{"compound": "RuMgLaSrO6", "space_group": "Pc, #7", "method": "r2SCAN", "one-dimensional rms displacement of Sr atoms at 0 K [Å]": 0.040, "one-dimensional rms displacement of La atoms at 0 K [Å]": 0.035, "one-dimensional rms displacement of Mg atoms at 0 K [Å]": 0.047, "one-dimensional rms displacement of Ru atoms at 0 K [Å]": 0.029, "one-dimensional rms displacement of O atoms at 0 K [Å]": 0.058}